First-principles data

Gd4Fe9Co5 in R-3m | r²SCAN | conventional cell volume (hexagonal axes) 825.7 Å³ | number of atoms in the cell 54 | volume per atom 15.29 Å³
Mg2ZnSSeTe in C2, #5 | MACE-MPA-0 (machine-learned potential) | cell volume V 645.1 Å³ | number of formula units Z 4
CdRh2O4 in Pnma | r²SCAN | conventional cell volume 303.5 Å³ | number of formula units Z 4
BaScRhO6 in P312 | r²SCAN | cell volume (Z = 1) 139.5 Å³
Rb2PdCd2Cl8 in C2/m | GGA-PBEsol | volume of the unit cell 679.3 Å³ | number of formula units Z 2
CoNiCu4Al4 in Cm, #8 | GGA-PBEsol | cell volume 257.6 Å³ | number of atoms in the cell 20
Ag2CdSiSe3Te in Cm, #8 | GGA-PBEsol | volume of the conventional unit cell (16 atoms) 419.5 Å³
Pt2GeSi in Pmc21 | GGA-PBEsol | cell volume 124.5 Å³ | number of formula units Z 2 | volume per atom 15.56 Å³
Pt3Ir in P-6m2, #187 | PET-OMat-S (machine-learned potential) | unit cell volume (4 atoms) 61.67 Å³
Zr2TiO4 in Fmmm, #69 | r²SCAN | volume of the unit cell 328.9 Å³ | number of atoms in the cell 28
Ti3Ta2Nb2N7 in R3m | GGA-PBE | unit cell volume (hexagonal axes, 42 atoms) 432.5 Å³
ThPt2Al3 in P6/mmm, #191 | r²SCAN | cell volume (6 atoms) 109.0 Å³
Li5AgH4At2 in C222, #21 | r²SCAN | unit cell volume (Z = 2) 387.1 Å³
GaTaO4 in I4_1md, #109 | GGA-PBEsol | unit cell volume (24 atoms) 260.8 Å³ | volume per atom 10.86 Å³
Mo4IrRhCo2 in P4/mmm, #123 | PET-OMat-S (machine-learned potential) | unit-cell volume (Z = 1) 111.4 Å³ | volume per atom 13.93 Å³
alpha-MnAs in P6_3/mmc, #194 | GGA-PBE | volume of the conventional unit cell 64.03 Å³ | number of atoms in the cell 4
MgInI4 in P222, #16 | r2SCAN+rVV10 | unit cell volume 515.5 Å³ | number of formula units Z 2
ZrPtSi2 in Pmc2_1, #26 | GGA-PBE | conventional cell volume 134.0 Å³ | number of formula units Z 2
ScHTe in P6_3/mmc, #194 | r²SCAN | volume of the unit cell (Z = 2) 101.2 Å³ | volume per atom 16.86 Å³
La5YO9 in R3, #146 | GGA-PBE | volume of the unit cell (hexagonal axes) 726.1 Å³ | number of formula units Z 3 | volume per atom 16.14 Å³
Pb3HfTi2O9 in P4/mmm, #123 | GGA-PBE | unit cell volume (Z = 1) 196.3 Å³
ReAg in Pm-3m | RPBE | unit cell volume (Z = 1) 32.18 Å³
Hg2TeS in P-4m2, #115 | r²SCAN | cell volume V 122.7 Å³ | number of formula units Z 1
SrEuAu2Sb2 in P-3m1, #164 | r2SCAN+rVV10 | cell volume (6 atoms) 162.0 Å³ | volume per atom 27.00 Å³
ZrP in R3m, #160 | PET-OMat-S (machine-learned potential) | conventional cell volume (hexagonal axes, Z = 6) 224.3 Å³ | volume per atom 18.69 Å³
ZnSiSb2 in I-42d | LDA | unit cell volume 422.8 Å³ | number of atoms in the cell 16 | volume per atom 26.43 Å³
Gd2O3 in P-4m2, #115 | GGA-PBEsol | conventional cell volume 79.61 Å³ | number of formula units Z 1 | volume per atom 15.92 Å³
Ba4Pd4LiAg3Zn4 in R3m, #160 | PET-OMat-S (machine-learned potential) | unit cell volume (hexagonal axes, 48 atoms) 1224 Å³ | volume per atom 25.51 Å³
Hg3Zn4Se7 in R3, #146 | GAM | volume of the conventional unit cell (hexagonal axes, 42 atoms) 1175 Å³ | volume per atom 27.98 Å³
InCu7O4 in C2/m, #12 | SevenNet-l3i5 (machine-learned potential) (remark: doubtful: it relaxed to a cell whose proportions differ from the given one's by over 8%) | unit-cell volume (Z = 2) 328.8 Å³
Pt2NiIn in P4/mmm, #123 | r²SCAN | cell volume 60.68 Å³ | number of formula units Z 1 | volume per atom 15.17 Å³
CsFeF6 in R-3m, #166 | r²SCAN | cell volume V (hexagonal axes) 413.2 Å³ | number of formula units Z 3